Within r2SCAN+rVV10, orthorhombic ScAlN2(110) on a fcc Pd(110) substrate (remark: an idealized interface; this method failed its lab check) is found to have an inverse interface capacitance with frozen ions of -1.3 m²/F and an added equivalent oxide thickness with frozen ions of -0.4 Å.